Calculated properties

compound & symmetry & system & method & remark & conduction-band effective mass [m_e] \\
\hline
R-phase BiFeO$_3$ & - & - & HSE06 hybrid DFT & doubtful: two programs disagree under PBEsol & 2.06 \\
β-PbAlO(BO$_3$) & - & - & r2SCAN meta-GGA & - & 0.69 \\
ScMoO$_4$F & C2/m, no. 12 & - & DFT (PBEsol) & doubtful & 1.68 \\
C11H19ClNNbOSi & P-1 & - & r2SCAN+rVV10 & - & 22.00 \\
Lu$_2$CCl$_2$ & R$\bar{3}$m, no. 166 & at 2 GPa & r2SCAN+D4 & - & 0.50 \\
WMo$_2$STe$_3$Se$_2$ & Cm, no. 8 & - & r2SCAN+rVV10 & doubtful & 0.63 \\
GeSiAs$_2$ & R3m, no. 160 & - & r2SCAN+rVV10, without spin-orbit coupling, over all directions & - & 0.28 \\
C$_{13}$H$_{14}$O$_2$S$_2$ & P$\bar{1}$, no. 2 & - & r2SCAN+rVV10 & - & 5.30 \\
Li$_2$Ca$_3$Cl$_8$ & Cmce, no. 64 & - & r2SCAN+rVV10 & - & 1.30 \\
CsRbAuBr & F$\bar{4}$3m, no. 216 & - & DFT (PBEsol) & - & 0.41 \\
C$_8$H$_8$CoN$_4$O$_2$S$_2$ & P2$_1$/c, no. 14 & - & r2SCAN+rVV10 & - & 6.40 \\
Li$_2$Se & Pn$\bar{3}$m, no. 224 & - & AM05 & - & 0.35 \\
Zn2SeO & P-4m2 & - & HISS & - & 0.18 \\
AgBiF$_4$ & I4$_1$md, no. 109 & - & HISS+SOC & - & 1.39 \\
Rb$_2$CaThSe$_4$ & P2/m, no. 10 & - & r2SCAN+rVV10 & - & 0.79 \\
Sn$_2$VCl$_6$ & P2$_1$/c, no. 14 & - & r2SCAN+U+rVV10 & - & 0.74 \\
C10H8Cl2CuI2N2 & P-1 & - & HSEsol & doubtful & 2.90 \\
YInS$_2$ & R3m, no. 160 & - & r2SCAN+rVV10 & - & 0.59 \\
Ba$_4$UTi$_3$O$_{12}$ & I4/mmm, no. 139 & - & r2SCAN+U & - & 1.50 \\
RbMg$_3$CdP$_3$ & Pmm2, no. 25 & - & r2SCAN meta-GGA & - & 0.39 \\
Ag$_2$AlBiO$_4$ & P2/m, no. 10 & - & SCAN & - & 0.66 \\
AuNa$_2$AsS$_4$ & Pmn2$_1$, no. 31 & at the lattice parameters of AgNa$_2$AsS$_4$ & DFT (PBEsol) & - & 0.86 \\
tetragonal perovskite SrHfO$_3$ & - & - & HSE06 hybrid DFT & - & 0.58 \\
CdSiP$_2$ chalcopyrite & - & +1.5% isotropic strain within the (001) plane & DFT-LDA & - & 0.35 \\